compound	space group	case	method	result
TmRhIn	P-62m	-	r2SCAN meta-GGA	orbital-resolved DOS at E$_{F}$ for Tm 5d (eV⁻¹ per Tm atom) 0.57; orbital-resolved DOS at E$_{F}$ for Rh 4d (eV⁻¹ per Rh atom) 0.41; orbital-resolved DOS at E$_{F}$ for In 5s (eV⁻¹ per In atom) 0.039; orbital-resolved DOS at E$_{F}$ for In 5p (eV⁻¹ per In atom) 0.53
AgAuNb$_{2}$S$_{4}$	P$\bar{3}$m1	-	r2SCAN meta-GGA	mean Bader charge on silver atoms 0.32 e; mean Bader charge on gold atoms 0.17 e; mean Bader charge on niobium atoms 1.54 e; mean Bader charge on sulfur atoms -0.89 e
C$_{2}$H$_{8}$Cl$_{2}$CuN$_{4}$	C2/c	(1 0 0) surface plane, outermost layer H, subsurface H, C, H, H and H, from the bulk band edges	HSE06 hybrid DFT	surface electron affinity 3.11 eV
Al$_{4}$Au$_{3}$Ba	P4/mmm	-	r2SCAN meta-GGA	G 34.0 GPa; E 88.6 GPa; Poisson ratio (ν) 0.30; calculated density 8.23 g/cc; bulk modulus under hydrostatic loading 75.3 GPa; elastic anisotropy index Aᵁ 0.64